Compound  Space group  Theory  Remark  Result
Cu₃Nb  Pm3̄m  WC  -  unit cell volume 53.27 Å³; number of atoms in the cell 4
Fe₂H₂HfTi  Amm2  DFT (PBE)  -  unit cell volume 124.7 Å³; number of formula units Z 2; volume per atom 10.39 Å³
Ga₃InTi₁₂  Pmmm  DFT (r2SCAN)  -  unit cell volume 267.7 Å³; number of formula units Z 1
24R-SiC  R3m  PET-OMat-S (machine-learned potential)  -  unit cell volume (hexagonal axes) 503.2 Å³; number of formula units Z 24
HfN₂Ti  C2  PET-MAD-S 1.6 (machine-learned potential)  -  unit cell volume 256.0 Å³; number of atoms in the cell 24; volume per atom 10.67 Å³
CIn₂Te  R3m  DFT (PBEsol)  -  unit cell volume (hexagonal axes) 290.3 Å³; number of atoms in the cell 12; volume per atom 24.19 Å³
Cu2HgGa2S5  Cm  DFT (PBEsol)  -  unit cell volume 396.6 Å³; number of atoms in the cell 20; volume per atom 19.83 Å³
chalcopyrite silver indium telluride  -  HSE06+D3  -  unit cell volume 517.3 Å³; number of atoms in the cell 16
Co₃GaSc₂  R3̄m  hybrid DFT (HSE06)  -  unit cell volume (hexagonal axes) 249.4 Å³; number of formula units Z 3
CuI₄In  P3m1  PBE+D3(BJ)  -  unit cell volume 189.2 Å³; number of formula units Z 1
C₃Si₂Zr  Pmm2  hybrid DFT (HSE06)  -  unit cell volume (Z = 2) 145.9 Å³
PtSi (platinum silicide)  P6₃mc  PW91  -  unit cell volume 79.05 Å³; number of formula units Z 2
AsGaIn₂P₂  P3m1  MACE-MPA-0 (machine-learned potential)  -  unit cell volume (Z = 1) 154.4 Å³; volume per atom 25.73 Å³
Hf₂KO₆Sc  P4/mmm  SevenNet-l3i5 (machine-learned potential)  -  unit cell volume 134.9 Å³; number of formula units Z 1
BiInO₄  P2/c  DFT (r2SCAN)  -  unit cell volume 156.7 Å³; number of atoms in the cell 12
Mo₂RhTa₃  P4/mmm  DFT (PBEsol)  -  unit cell volume 96.74 Å³; number of atoms in the cell 6
zinc-blende mercuric telluride  -  DFT (PBEsol)  -  unit cell volume 278.1 Å³; number of formula units Z 4; volume per atom 34.76 Å³
Cs2RbAgF6  Fm-3m  DFT (PBEsol)  -  unit cell volume (40 atoms) 816.2 Å³
Ti₄Zn  I4/mmm  PET-MAD-S 1.6 (machine-learned potential)  doubtful: it relaxed to a cell whose proportions differ from the given one's by over 8%  unit cell volume (Z = 2) 166.3 Å³
MgSi₄Sr  P6/mmm  vdW-DF-cx  -  unit cell volume (Z = 1) 117.6 Å³
HfZr4C4  C2/m  DFT (r2SCAN)  -  unit cell volume 260.1 Å³; number of formula units Z 2
TaN  P-62m  LAK  -  unit cell volume 70.06 Å³; number of atoms in the cell 6
cubic ZrO2  Fm-3m  DFT (PBE)  -  unit cell volume 133.7 Å³; number of formula units Z 4; volume per atom 11.14 Å³
NaSbSr  Pnma  hybrid DFT (HSE06)  -  unit cell volume (12 atoms) 384.4 Å³